When CuDyOSe in P4/nmm is calculated with r²SCANh, the unit cell volume is 130.1 Å³ and the number of formula units Z is 2. When PtPdMn2 in P4/mmm is calculated with DFT (PBE), the unit cell volume is 58.40 Å³ and the number of atoms in the cell is 4. We ran OFR2 on Zr4MoGa in P4/mcc and found that its unit cell volume (12 atoms) is 243.2 Å³. When BiCaK in P4/nmm is calculated with DFT (PBE), the unit cell volume is 249.6 Å³, the number of atoms in the cell is 6 and the volume per atom is 41.60 Å³. We ran DFT (r2SCAN) on TaRh2 in I41/amd and found that its unit cell volume (Z = 8) is 358.8 Å³ and its volume per atom is 14.95 Å³. We ran hybrid DFT (HSE06) on Sn3Zn3Cu6Se4S8 in Cm and found that its unit cell volume (Z = 2) is 1019 Å³ and its volume per atom is 21.22 Å³. We ran DFT (r2SCAN) on LaAlO3 in P3m1 and found that its unit cell volume (Z = 1) is 67.70 Å³. We ran DFT (PBEsol) on AlPtW in P4/nmm and found that its unit cell volume is 90.62 Å³ and its number of formula units Z is 2. We ran DFT (PBEsol) on Co4GeSi3 in R3 and found that its unit cell volume (hexagonal axes, 24 atoms) is 261.9 Å³. When defect pyrochlore KTO is calculated with DFT (PBE), the unit cell volume is 1214 Å³, the number of atoms in the cell is 80 and the volume per atom is 15.18 Å³. We ran DFT (PBEsol) on Mn3CrMo2 in R-3m and found that its unit cell volume (hexagonal axes) is 218.7 Å³ and its number of atoms in the cell is 18. When InB5P4As2 in P3m1 is calculated with DFT (PBEsol), the unit cell volume (12 atoms) is 170.8 Å³. When Ti4Fe in I4/m is calculated with EAM (force field), the unit cell volume is 161.6 Å³, the number of formula units Z is 2 and the volume per atom is 16.16 Å³. We ran MACE-MPA-0 (machine-learned potential) on calcium disilicide in P4332 and found that its unit cell volume (Z = 4) is 256.3 Å³. When CoPtAl2 in P4/mmm is calculated with DFT (PBE), the unit cell volume (4 atoms) is 52.92 Å³. When Ba2NiPtO6 in P3m1 is calculated with DFT (PBEsol), the unit cell volume is 141.0 Å³ and the number of atoms in the cell is 10. When CsICl2 in R-3m is calculated with DFT (PBEsol), the unit cell volume (hexagonal axes, Z = 3) is 412.6 Å³. When ZrGeSi2O8 in P3m1 is calculated with DFT (PBEsol), the unit cell volume is 252.2 Å³ and the number of formula units Z is 1. We ran MACE-MPA-0 (machine-learned potential) on Hg2STe in R3m and found that its unit cell volume (hexagonal axes) is 386.9 Å³, its number of formula units Z is 3 and its volume per atom is 32.24 Å³. We ran DFT (r2SCAN) on Co3AlMo2Ti6 in Cmmm and found that its unit cell volume is 350.6 Å³ and its number of formula units Z is 2. We ran DFT (PBEsol) on Ag2Ni2CoRh in Cm and found that its unit cell volume (Z = 2) is 157.6 Å³ and its volume per atom is 13.13 Å³. We ran DFT (r2SCAN) on Zr2TaZn in P4/mmm and found that its unit cell volume is 77.88 Å³ and its number of formula units Z is 1. We ran DFT (LDA) on Re2N in P63/mmc and found that its unit cell volume (Z = 2) is 66.66 Å³. When uranyl fluoride in R-3m is calculated with r²SCAN+rVV10, the unit cell volume (hexagonal axes) is 229.9 Å³ and the number of atoms in the cell is 15.